| crystal | symmetry | system | theory | Seebeck coefficient calculated with AMSET at 600 K and a hole concentration of 10¹⁹ cm⁻³ [μV/K] | AMSET power factor S²σ at optimal hole doping at 600 K [μW/(cm K²)] | doping-optimised p-type AMSET power factor along the most favourable axis at 600 K [μW/(cm K²)] | AMSET peak σS² along the most favorable axis divided by σS² along the least favorable axis at equal p-type doping and 600 K | maximum p-type thermoelectric figure of merit at 600 K (assumed κ_L) |
|---|---|---|---|---|---|---|---|---|
| orthorhombic CuTcO4 | Cmcm | temperature: 600, bands: hse06, carriers: holes, doping: 19 | AMSET without the carriers' screening of phonons (r2SCAN's bands fitted to HSE06's, with spin-orbit coupling) | 530 | 6.5 | 13.8 | 21.4 | 0.33 |
| AuAlTe2 | I-42d | temperature: 600, bands: hse06, carriers: holes, doping: 19 | AMSET without the carriers' screening of phonons (r2SCAN's bands fitted to HSE06's, with spin-orbit coupling) | 328 | 15.1 | 16.1 | 1.1 | 0.50 |
| rhombohedral In2Se3 | R3m | temperature: 600, bands: hse06, carriers: holes, doping: 19 | AMSET without the carriers' screening of phonons (r2SCAN's bands fitted to HSE06's, with spin-orbit coupling) | 549 | 13.6 | 19.4 | 10.1 | 0.64 |